r²SCAN shifted to the HSE06 gap predicts that CuP<sub>3</sub>O<sub>9</sub> [P2<sub>1</sub>2<sub>1</sub>2<sub>1</sub>] has a long-wavelength index of refraction of 1.90, an electronic dielectric constant of 3.59, a n(589 nm) of 2.09, a static electronic birefringence of 0.031, a double refraction for 589 nm light of 0.065 and a threshold energy for direct absorption of 1 per micrometer of 2.49 eV.
PET-OMat-S (machine-learned potential) gives AlZn<sub>3</sub>La [I4mm] (uniaxial strain ε = +0.8% along [110]) an average volume per atom of 20 Å³ per atom.